DFT-r2SCAN predicts that Ga1 La1 Y1 (Pnma) has a net magnetic moment μ of 0.33 Bohr magnetons per atom. DFT-r2SCAN predicts that F8 Pt1 Rb2 (C2/m) has a net magnetic moment μ of 0.00 Bohr magnetons per atom. vdW-DF2 gives Pb1 Se2 Ta1 (P-6m2) a net magnetic moment μ of 0.00 Bohr magnetons per atom. DFT-r2SCAN predicts that ScPt2In2 (P-3m1) has a net magnetic moment μ of 0.00 Bohr magnetons per atom. DFT-r2SCAN gives Lu2 Mo1 O5 (P-1) a net magnetic moment μ of 0.02 Bohr magnetons per atom. DFT-HSE06 predicts that Ge1 Mg6 O8 (Cmcm) has a net magnetic moment μ of 0.00 Bohr magnetons per atom. r2SCAN+U gives Ba4 Fe3 O10 (I4/mmm) a net magnetic moment μ of 0.71 Bohr magnetons per atom. DFT-r2SCAN predicts that Si3 Y2 (P-1) has a net magnetic moment μ of 0.00 Bohr magnetons per atom. DFT-PBEsol gives Fe1 Hf2 Ir3 (Cmmm) a net magnetic moment μ of 0.35 Bohr magnetons per atom. r2SCAN+U gives F6 Ga1 Ni1 (R-3) a net magnetic moment μ of 0.00 Bohr magnetons per atom. DFT-r2SCAN gives Al3 Ca1 Pt1 (I4mm) a net magnetic moment μ of 0.00 Bohr magnetons per atom. DFT-r2SCAN predicts that TiNbO3N (Imm2) has a net magnetic moment μ of 0.00 Bohr magnetons per atom. DFT-r2SCAN predicts that Ge1 Nb2 O5 (P1) has a net magnetic moment μ of 0.00 Bohr magnetons per atom. r2SCAN+U gives Cu2Cl3 (Cc) a net magnetic moment μ of 0.20 Bohr magnetons per atom. r2SCAN+rVV10 predicts that C6 In4 Te5 (R3m) has a net magnetic moment μ of 0.00 Bohr magnetons per atom. r2SCAN+rVV10 predicts that Ba1 Li2 Sn1 Te4 (I-42m) has a net magnetic moment μ of 0.00 Bohr magnetons per atom. DFT-r2SCAN predicts that Ba1 Be2 La4 O10 Sr1 (P2_1) has a net magnetic moment μ of 0.00 Bohr magnetons per atom. r2SCAN+U gives Co1 F7 Na3 (Cm) a net magnetic moment μ of 0.09 Bohr magnetons per atom. DFT-r2SCAN predicts that B4 Hf1 Mn1 (Cmmm) has a net magnetic moment μ of 0.00 Bohr magnetons per atom. DFT-r2SCAN predicts that the Ag2 Co2 Cu1(11-20) surface (R3m) (8.0 Å thin film) has a net magnetic moment μ of 0.76 Bohr magnetons per atom. DFT-r2SCAN predicts that ThRhAsO (P4/nmm) has a net magnetic moment μ of 0.00 Bohr magnetons per atom. DFT-r2SCAN gives the Bi1 Mn1 O4(110) surface (I4_1/amd) (7.7 Å thin film) a net magnetic moment μ of 0.33 Bohr magnetons per atom. DFT-HSE06 gives As1 C2 Mn4 Ni1 (P-6m2) (-0.8% biaxial strain parallel to (11-20)) a net magnetic moment μ of 1.39 Bohr magnetons per atom. r2SCAN+rVV10 gives CuC10N2H8Cl4 (P-1) a net magnetic moment μ of 0.00 Bohr magnetons per atom. DFT-r2SCAN gives Co2 N1 Ta4 (Fd-3m) a net magnetic moment μ of 0.43 Bohr magnetons per atom. DFT-r2SCAN gives Cu2 Hf3 Ni1 (Cmmm) a net magnetic moment μ of 0.12 Bohr magnetons per atom. DFT-r2SCAN gives Ga2 In1 Ti6 (P4_2/mnm) a net magnetic moment μ of 0.00 Bohr magnetons per atom. DFT-PBEsol predicts that AuAl (P21/m) has a net magnetic moment μ of 0.00 Bohr magnetons per atom. DFT-r2SCAN gives Ba1 O6 Si1 Te1 (P312) a net magnetic moment μ of 0.00 Bohr magnetons per atom. DFT-r2SCAN predicts that Ca2 Lu1 N1 O2 (I4/mmm) has a net magnetic moment μ of 0.00 Bohr magnetons per atom. PBEsol+U gives F1 Gd1 O1 (P4/nmm) a net magnetic moment μ of 2.33 Bohr magnetons per atom. r2SCAN+rVV10 predicts that Br2 Pa1 S2 (C2/m) has a net magnetic moment μ of 0.20 Bohr magnetons per atom.